Computed values

BiZnFe11O19 (P6_3mc, #186) by r²SCAN+U => E_form -1.64 eV/atom
ordered MgTe0.25Se0.5S0.25 (I-42m, #121) by DFT (r2SCAN) => E_form -1.39 eV/atom